r2SCAN predicts that fcc rhenium has a volume of the conventional unit cell of 58.95 Å³, a number of atoms in the cell of 4 and a volume per atom of 14.74 Å³.
r2SCAN gives Li$_3$Pt$_2$Bi$_2$ in P$\bar{4}$m2 a unit cell volume (Z = 1) of 131.9 Å³.
r2SCAN gives NbNi2 in Fd-3m a unit cell volume (24 atoms) of 307.0 Å³.
r2SCAN predicts that Cu$_4$P$_3$Se$_4$ in P$\bar{1}$ has a unit cell volume (Z = 2) of 442.0 Å³.
PET-OMat-S (machine-learned potential) predicts that L12 Pd3Sn in Pm-3m has a cell volume V of 65.90 Å³ and a number of atoms in the cell of 4.
rSCAN predicts that Ca$_3$CS in Pm$\bar{3}$m has a unit-cell volume of 116.9 Å³ and a number of formula units Z of 1.
SevenNet-0 (machine-learned potential) predicts that L12 CrPt$_3$ in Pm$\bar{3}$m has a unit-cell volume (Z = 1) of 60.24 Å³.
MACE-MPA-0 (machine-learned potential) predicts that SnGe$_2$Si$_3$C$_2$ in Cm (remark: doubtful: it relaxed to a cell whose proportions differ from the given one's by over 8%) has a volume of the conventional unit cell of 540.2 Å³ and a number of formula units Z of 4.
r2SCAN predicts that Ag$_2$Co$_2$SnS$_5$ in C2 has a volume of the conventional unit cell of 428.2 Å³ and a number of formula units Z of 2.
PET-OMat-S (machine-learned potential) gives ordered Sc$_{0.5}$Al$_{0.5}$N in Cm a volume of the conventional unit cell (24 atoms) of 295.7 Å³.
PBEsol gives CsCaMnCl$_6$ in C2 a volume of the unit cell of 580.9 Å³ and a number of atoms in the cell of 18.
PBEsol gives Rb$_3$Al$_2$GaBi$_3$H$_3$ in R3 a unit cell volume (hexagonal axes, 36 atoms) of 984.1 Å³.